the Ru5Si3 (0 4 1) surface (Pbam) (Ru2Si termination above RuSi) was studied in DFT (r2SCAN), where its tensile surface stress averaged over directions equals 3.9 N/m.
Ca3ZrPd4 (P4/mmm) was studied in DFT (r2SCAN), where its elastic constant (C11) equals 108 GPa, its elastic constant (C12) equals 67.5 GPa, its elastic constant (C13) equals 47.1 GPa, its elastic constant (C33) equals 114 GPa, its elastic constant (C44) equals 27.6 GPa and its elastic constant (C66) equals 32.7 GPa.
Within DFT (r2SCAN), Li2YbTaF8 (I-4) is found to have a magnetisation of 0.085 T and a spin polarisation at Fermi level of 100 %.
Within B3LYP, thenardite-type Cd2SiO4 is found to have an isotropic shear modulus of 42.6 GPa, an isotropic Young's modulus of 114 GPa, an isotropic Poisson's ratio of 0.334, an elastic constant C11 of 164 GPa, an elastic constant C12 of 54.1 GPa and an elastic constant C13 of 129 GPa.
Within DFT (r2SCAN), WMoMn2P4 (P-6m2) is found to have a unscreened plasma energy of free electrons of 2.98 eV, a least unscreened plasma energy over polarisations of 2.79 eV, a lowest plasmon of 21.95 eV, a sunlight absorbed by an opaque piece of 48 %, a daylight through a 10 nm film of 22 % and a width of hyperbolic range of 0.00 eV.
Within PET-OMat-S (machine-learned potential), MgCd3STe3 (Amm2) (on the lattice of MgZn3STe3) is found to have a lowest optical phonon at the zone centre (negative if imaginary) of -32.53 cm⁻¹.
Within SCAN+rVV10, TaSnS3Se (P3m1) is found to have a volume of 21.7 Å³ per atom.
Within r²SCAN with HSE06 band edges, substitutional Mn on the Li site in Li3NbO4 (P2/c) (Wyckoff position 2f (0.5, 0.87, 0.25)) (remark: further charges may be stable) is found to have an emission width at 300 K (electron capture at charge +3) of 0.74 eV.
Zr2MnAl3 (P63/mmc) was studied in DFT (r2SCAN), where its field gradient Vzz (Zr) equals 1.27 ×10²¹ V/m², its field gradient's asymmetry (Zr) equals 0.04, its quadrupole coupling size (Zr) equals 5.41 MHz, its highest NQR line (Zr) equals 1.62 MHz, its field gradient Vzz (Mn) equals 1.05 ×10²¹ V/m² and its field gradient's asymmetry (Mn) equals 0.76.
KAlTe2 (C2/c) was studied in DFT-PBEsol, where its volume equals 35.5 Å³ per atom.
LaRhPdSn2 (P21/m) was studied in DFT (r2SCAN), where its reflectance (450 nm) equals 38 %, its reflectance (550 nm) equals 45 %, its reflectance (633 nm) equals 47 % and its reflectance (650 nm) equals 49 %.
Within DFT (r2SCAN), La3Rh2Cu2Ge2Si2 (Immm) is found to have an elastic constant (C44) of 64.7 GPa, an elastic constant (C55) of 63.4 GPa and an elastic constant (C66) of 78.6 GPa.